First-principles data

A15 Ta3Au by SCAN → unit cell volume 137.4 Å³, number of formula units Z 2
CuRhS2 in R-3m, no. 166 by HSE06 → cell volume (hexagonal axes, Z = 3) 218.4 Å³
HfCrSn2 in Pmma by r2SCAN → unit cell volume 326.7 Å³, number of formula units Z 4
Ag2HgSiSTe3 in Cm by SevenNet-0 (machine-learned potential) → unit cell volume (16 atoms) 484.6 Å³